According to PBEsol, hexagonal diamond (C) has a cell volume of 22.55 Å³, a number of atoms in the cell of 4 and a volume per atom of 5.638 Å³. At the PET-OMat-S (machine-learned potential) level, T′-La2CuO4 (I4/mmm) shows a cell volume of 203.9 Å³, a number of atoms in the cell of 14 and a volume per atom of 14.57 Å³. At the PBEsol level, Fe₄O₅ (I4/m, no. 87) shows a cell volume of 198.9 Å³ and a number of formula units Z of 2. At the EAM (force field) level, Fe₇Co (Cmmm, no. 65) shows a cell volume (Z = 2) of 186.3 Å³ and a volume per atom of 11.64 Å³. At the PBE level, ScIr₃B₂ (P6/mmm, no. 191) shows a cell volume (6 atoms) of 81.24 Å³. At the r2SCAN level, Ti₇Sn₄ (R3̄m, no. 166) shows a cell volume (hexagonal axes, Z = 3) of 626.1 Å³. According to r2SCAN, HfTaMoC₃ (Cmcm, no. 63) has a cell volume of 535.7 Å³ and a number of atoms in the cell of 48. At the r2SCAN+rVV10 level, rock salt BaPo shows a cell volume (8 atoms) of 365.2 Å³.